CuCoNb6 [Pm-3] / MS2 / cell volume V: 131.2 Å³ / number of atoms in the cell: 8
Ga2CuInO4 [P-6m2] / MACE-MPA-0 (machine-learned potential) / cell volume (8 atoms): 99.39 Å³
SnCdF6 [R-3] / r²SCAN / unit cell volume (hexagonal axes): 359.5 Å³ / number of formula units Z: 3 / volume per atom: 14.98 Å³
CuZrY [Cmcm] / r²SCAN / unit cell volume: 263.0 Å³ / number of formula units Z: 4
SiGe [P63/mmc] / PET-OMAD-S (machine-learned potential) / cell volume V: 70.34 Å³ / number of atoms in the cell: 4
α-tungsten disilicide / PET-OMATPES (a learned potential that was trained on r2SCAN), at its own relaxed structure and not DFT's / volume of the conventional unit cell: 80.64 Å³ / number of atoms in the cell: 6 / volume per atom: 13.44 Å³
Na2HI [Cmcm] / r2SCAN+rVV10 / cell volume: 383.7 Å³ / number of formula units Z: 4 / volume per atom: 23.98 Å³
In4AlAs2Sb3 [Imm2] / r²SCAN / conventional cell volume: 623.3 Å³ / number of formula units Z: 2
Zr4In2BO [P-3m1] / r2SCAN+rVV10 / unit-cell volume: 148.2 Å³ / number of atoms in the cell: 8
Sn3CdPb2Se6 [C2/m] / PET-MAD-S 1.6 (machine-learned potential) / unit cell volume: 664.9 Å³ / number of formula units Z: 2
Ge9Sn2Si [Cm] / GFN1-xTB (tight binding) / unit cell volume: 605.8 Å³ / number of formula units Z: 2 / volume per atom: 25.24 Å³
Zr3C2Cl2 [P63mc] / r²SCAN / unit-cell volume (Z = 2): 241.6 Å³